Calculated properties

r2SCAN+D3 run on melt-quenched amorphous GaAsSeS (atomic ratio Ga:As:Se:S = 5:50:23.4:21.6) (remark: a learned potential made the glass) finished: formation energy = -0.071 eV/atom
DFT-r2SCAN run on melt-quenched amorphous Sr–Si–Al–O–N (26.4 at.% Sr, 15.4 at.% Si, 2.2 at.% Al, 47 at.% O and 9 at.% N) (remark: a learned potential made the glass) finished: formation energy = -2.822 eV/atom